| crystal | symmetry | method | result |
|---|---|---|---|
| NaClF2 | R-3m, rhombohedral | r²SCAN | mean Bader charge (Na) 0.92 e; mean Bader charge (Cl) 0.32 e; mean Bader charge (F) -0.62 e |
| HfNb2Au6 | R-3m, rhombohedral | r²SCAN | mean Bader charge (Hf) 1.73 e; mean Bader charge (Nb) 1.13 e; mean Bader charge (Au) -0.67 e |
| La2IrCu2 | C2/m, monoclinic | r²SCAN | mean Bader charge (La) 1.39 e; mean Bader charge (Ir) -1.51 e; mean Bader charge (Cu) -0.63 e |
| Y5Ga2Sn2 | Cmce, orthorhombic | r²SCAN | mean Bader charge (Y) 1.56 e; mean Bader charge (Ga) -1.93 e; mean Bader charge (Sn) -1.97 e |
| TlAuZrTe3 | P21/m | r2SCAN+rVV10 | mean Bader charge (Tl) 0.50 e; mean Bader charge (Au) -0.37 e; mean Bader charge (Zr) 1.78 e; mean Bader charge (Te) -0.64 e |
| perovskite HoCrO3 | - | r2SCAN+U | mean Bader charge (Ho) 2.19 e; mean Bader charge (Cr) 1.85 e; mean Bader charge (O) -1.35 e |
| Cs6BaO4 | P63mc, hexagonal | r2SCAN+rVV10 | mean Bader charge (Cs) 0.74 e; mean Bader charge (Ba) 1.37 e; mean Bader charge (O) -1.46 e |
| KCl2F8 | I422 | r²SCAN | mean Bader charge (K) 0.93 e; mean Bader charge (Cl) 1.43 e; mean Bader charge (F) -0.47 e |
| SnF4 | I41/amd, tetragonal | r²SCAN | mean Bader charge (Sn) 2.85 e; mean Bader charge (F) -0.71 e |
| MgZnGe | P4/nmm | r²SCAN | mean Bader charge (Mg) 1.59 e; mean Bader charge (Zn) 0.06 e; mean Bader charge (Ge) -1.64 e |
| TaPd2Cu | I4/mmm, tetragonal | r²SCAN | mean Bader charge (Ta) 1.47 e; mean Bader charge (Pd) -0.66 e; mean Bader charge (Cu) -0.15 e |
| Ca2Pd6Sn | C2/m, monoclinic | r²SCAN | mean Bader charge (Ca) 1.41 e; mean Bader charge (Pd) -0.55 e; mean Bader charge (Sn) 0.48 e |